Q: What does DFT-r2SCAN give for Hf2CuSb3 in P-4m2, #115?
A: The ρ × λ (worst axis) is 38.1 ×10⁻¹⁶ Ω m².

Task: estimate the r2SCAN+rVV10 with HSE06 band edges result for interstitial H in TeSe in P1 (in the growth that favours it most).
Answer: formation energy E_f of the defect with charge +1 for a Fermi level at the top of the valence band 0.92 eV, formation energy E_f of the defect with charge 0 for a Fermi level at the top of the valence band 1.91 eV and formation energy E_f of the defect with charge -1 for a Fermi level at the top of the valence band 2.40 eV

Q: What does DFT-r2SCAN give for Sr2Pd4SnAs3 in P-4m2, #115?
A: The ρ × λ (worst axis) is 19.0 ×10⁻¹⁶ Ω m².

Q: What does DFT-r2SCAN give for AgInSiS4 in I-4, #82 (T = 600 K)?
A: The Λ_median of heat-carrying phonons is 26 nm, the median vg of heat-carrying phonons is 1.8 km/s and the median relaxation time τ of the heat carriers is 11 ps.

Task: estimate the DFT-r2SCAN result for KVO3 in Pbcm.
Answer: electron DOS effective mass 6.1 m_e, effective density of states for electrons at T = 300 K 3.8e+20 cm^-3, energy separation to the next conduction band 0.00 eV, effective mass of a hole (m*h) 4.5 m_e, DOS effective mass m*_DOS (holes) 8.3 m_e and NV (300 K) 6e+20 cm^-3

Task: estimate the r2SCAN+rVV10 result for Hg3USe2Cl6 in C2/m.
Answer: average Hg Bader charge 0.58 e, average U Bader charge 2.39 e, average Se Bader charge -0.15 e and average Cl Bader charge -0.64 e

Q: What does MACE-MPA-0 (machine-learned potential) give for Ti4Rh in R-3m?
A: The wavenumber of the lowest-lying optical phonon at the Brillouin zone centre (negative if imaginary) is 128.7 cm⁻¹.

Q: What does r2SCAN+rVV10 give for a neutral Al vacancy in Al2Te5 in C2/m (Al-rich)?
A: The defect formation energy without geometry optimisation is 3.32 eV and the net moment change is 1 Bohr magnetons.